formula & symmetry & functional & result \\
\hline
BaVTe3 & No. 194 & PBE & volume of the conventional unit cell (Z = 2) 314.9 Å³ \\
Ta5Ge & Cmmm & r2SCAN & volume of the conventional unit cell 209.6 Å³; number of atoms in the cell 12 \\
Ga$_{4}$BAs$_{5}$ & I-4m2 & GFN1-xTB (tight binding) & volume of the conventional unit cell 432.1 Å³; number of formula units Z 2; volume per atom 21.60 Å³ \\
RaBa$_{2}$Ac$_{2}$Sb$_{2}$Se$_{3}$ & R3m & r2SCAN+rVV10 & volume of the conventional unit cell (hexagonal axes) 1142 Å³; number of formula units Z 3 \\
YbRuRhGe$_{2}$ & I-4m2 & r2SCAN & volume of the conventional unit cell (10 atoms) 175.9 Å³ \\
Cu$_{2}$InGaO$_{4}$ & C2/m & PET-OMAD-S (machine-learned potential) & volume of the conventional unit cell 196.3 Å³; number of formula units Z 2; volume per atom 12.27 Å³ \\
Zr$_{4}$CN$_{3}$ & Pm-3m & PBEsol & volume of the conventional unit cell 96.14 Å³; number of atoms in the cell 8; volume per atom 12.02 Å³ \\
Sb$_{2}$S$_{3}$ & R-3m & LDA & volume of the conventional unit cell (hexagonal axes, Z = 3) 341.1 Å³ \\